First-principles data

GaInSe₃TeZn (P1, No. 1); r2SCAN+rVV10; CV at 50 K 67.2 J/(mol K); CV at 100 K 121.8 J/(mol K); CV at 200 K 157.5 J/(mol K); CV at 298 K 166.6 J/(mol K); CV at 600 K 172.2 J/(mol K); CV at 1000 K 173.6 J/(mol K)
Ti4VIr3 (Pmmm); r²SCAN; E above hull 42 meV per atom; crystal binding energy relative to isolated atoms 6.39 eV per atom; Fermi-level density of states 0.52 per eV per atom; Sommerfeld constant without mass enhancement 9.92 mJ/(mol K²); density ρ 11.55 g/cm³; formation enthalpy with spin-orbit coupling -0.794 eV per atom
TaNiSi4 (R-3m); PBEsol; lowest zone-centre optic mode frequency (negative when imaginary) 115.3 cm^-1; linear CTE α_avg (300 K) 9.979 ×10⁻⁶ K⁻¹; basal-plane linear expansion coefficient α⊥ at 300 K 12.01 ×10⁻⁶ K⁻¹; αc at 300 K 5.923 ×10⁻⁶ K⁻¹; mode-averaged Grüneisen parameter at T = 300 K 1.955; isobaric heat capacity Cp at T = 300 K 132.48 J/(mol K)
Ni7Al (I4/mmm); PBEsol+DMFT; Sommerfeld coefficient γ 80.80 mJ/(mol K²)
As-Se-Sn-Sb glass (30 at.% Se, 15 at.% Sn and 5 at.% Sb, balance As); r2SCAN+rVV10 (remark: a learned potential made the glass); phonon contribution to the entropy at 300 K 5.04 k_B per atom; phonon zero-point energy 24.7 meV per atom
SV₄Zr₉ (Cmcm, No. 63); r²SCAN; CV at 50 K 111 J/(mol K); CV at 100 K 238 J/(mol K); CV at 200 K 314 J/(mol K); CV at 298 K 332 J/(mol K); CV at 600 K 344 J/(mol K); CV at 1000 K 347 J/(mol K)
Sc3CrAl3Ge2 (P-62m); r²SCAN; E above hull 20 meV per atom; crystal binding energy relative to isolated atoms 4.41 eV per atom; Fermi-level density of states 0.28 per eV per atom; Sommerfeld constant without mass enhancement 5.85 mJ/(mol K²); density ρ 4.32 g/cm³
CCrMo₂N₂ (112̄0) (P6̄m2, No. 187), 5.6 Å thick layer; PBEsol+DMFT; Sommerfeld coefficient γ 10.452 mJ/(mol K²)
CrEuO₆Po (P3̄1c, No. 163); r²SCAN; E above hull 178 meV per atom; crystal binding energy relative to isolated atoms 4.70 eV per atom; Fermi-level density of states 0.29 per eV per atom; Sommerfeld constant without mass enhancement 6.12 mJ/(mol K²); density ρ 6.99 g/cm³; formation enthalpy with spin-orbit coupling -1.857 eV per atom
CdGa2Cl8 (C2/m); r2SCAN+rVV10; CV at 50 K 106 J/(mol K); CV at 100 K 175 J/(mol K); CV at 200 K 233 J/(mol K); CV at 298 K 253 J/(mol K); CV at 600 K 268 J/(mol K); CV at 1000 K 273 J/(mol K)
Ba₇Ga₄Ge₉ (Fmm2, No. 42); r²SCAN; E above hull 2 meV per atom; crystal binding energy relative to isolated atoms 3.68 eV per atom; Fermi-level density of states 0.37 per eV per atom; Sommerfeld constant without mass enhancement 17.6 mJ/(mol K²); density ρ 5.47 g/cm³
O₄SrV₂ (P2₁/c, No. 14), element: Sr; a learned potential, harmonic, on a structure that the potential relaxed and DFT didn't; first phononic band gap edge ratio from a machine-learned interatomic potential (upper/lower, 1 when there is no gap) 1; vibrational zero-point energy calculated with a machine learning force field 66.4 meV per atom; S_vib (298 K, MLIP) 120.4 J/(mol K); strontium phonon band centre from a machine-learned interatomic potential 174 cm^-1; √⟨u²⟩ per Cartesian direction for Sr at T = 298 K (machine-learned force field) 0.064 Å
orthorhombic palladium disulfide (PdS2); r2SCAN+rVV10; vibrational entropy at 50 K 8.7 J/(mol K); vibrational entropy at 100 K 25.2 J/(mol K); vibrational entropy at 200 K 56.7 J/(mol K); vibrational entropy at 298 K 81.3 J/(mol K); vibrational entropy at 600 K 129.9 J/(mol K); vibrational entropy at 1000 K 167.1 J/(mol K); vs lab value: standard entropy 19 cal/(mol K) (298 K)
OsTa₅Tc₄ (P4/mmm, No. 123); r²SCAN; E above hull 17 meV per atom; crystal binding energy relative to isolated atoms 7.84 eV per atom; Fermi-level density of states 0.28 per eV per atom; Sommerfeld constant without mass enhancement 6.6 mJ/(mol K²); density ρ 15.49 g/cm³; formation enthalpy with spin-orbit coupling -0.553 eV per atom
Ag₂InY₃ (P4/mmm, No. 123); r²SCAN; E above hull 11 meV per atom; crystal binding energy relative to isolated atoms 3.84 eV per atom; Fermi-level density of states 0.70 per eV per atom; Sommerfeld constant without mass enhancement 9.84 mJ/(mol K²); density ρ 6.68 g/cm³
LaScZn4 (P6/mmm); r²SCAN; E above hull 0.0 meV per atom; crystal binding energy relative to isolated atoms 2.72 eV per atom; Fermi-level density of states 0.61 per eV per atom; Sommerfeld constant without mass enhancement 8.64 mJ/(mol K²); density ρ 6.12 g/cm³
Mg6Rh5Sn (Immm); r²SCAN; E above hull 68 meV per atom; crystal binding energy relative to isolated atoms 3.87 eV per atom; Fermi-level density of states 0.25 per eV per atom; Sommerfeld constant without mass enhancement 7.1 mJ/(mol K²); density ρ 6.91 g/cm³; formation enthalpy with spin-orbit coupling -0.475 eV per atom
Co4Ir5 (I4/mmm); r²SCAN; E above hull 86 meV per atom; crystal binding energy relative to isolated atoms 5.97 eV per atom; Fermi-level density of states 1.05 per eV per atom; Sommerfeld constant without mass enhancement 22.32 mJ/(mol K²); density ρ 17.02 g/cm³; formation enthalpy with spin-orbit coupling 0.076 eV per atom
CsCl-type GaIr (Pm3̄m, No. 221); r²SCAN; vibrational entropy at 50 K 7.2 J/(mol K); vibrational entropy at 100 K 24.8 J/(mol K); vibrational entropy at 200 K 52.6 J/(mol K); vibrational entropy at 298 K 71.2 J/(mol K); vibrational entropy at 600 K 105.2 J/(mol K); vibrational entropy at 1000 K 130.4 J/(mol K)
amorphous B40Mo31W19Si10; r²SCAN (remark: a learned potential made the glass); DOS(EF) 0.42 per eV per atom; γ_band 1.18 ×10⁻⁴ k_B/K per atom
C₅Ca₄Rh₃ (C2/m, No. 12); r²SCAN; E above hull 38 meV per atom; crystal binding energy relative to isolated atoms 5.51 eV per atom; Fermi-level density of states 0.29 per eV per atom; Sommerfeld constant without mass enhancement 8.2 mJ/(mol K²); density ρ 4.33 g/cm³
AuInZr₂ (P4/mmm, No. 123); r²SCAN; E above hull 23 meV per atom; crystal binding energy relative to isolated atoms 4.79 eV per atom; Fermi-level density of states 0.73 per eV per atom; Sommerfeld constant without mass enhancement 6.88 mJ/(mol K²); density ρ 9.91 g/cm³; formation enthalpy with spin-orbit coupling -0.514 eV per atom
AuCNb₂ (R3m, No. 160); r²SCAN; E above hull 28 meV per atom; crystal binding energy relative to isolated atoms 6.42 eV per atom; Fermi-level density of states 0.68 per eV per atom; Sommerfeld constant without mass enhancement 6.44 mJ/(mol K²); density ρ 10.96 g/cm³; formation enthalpy with spin-orbit coupling -0.457 eV per atom
Al₂RuTi (P4/mmm, No. 123); PBEsol; lowest zone-centre optic mode frequency (negative when imaginary) 177.6 cm^-1; linear CTE α_avg (300 K) 7.861 ×10⁻⁶ K⁻¹; mode-averaged Grüneisen parameter at T = 300 K 1.358; isobaric heat capacity Cp at T = 300 K 91.96 J/(mol K); entropy at 298.15 K 102.48 J/(mol K)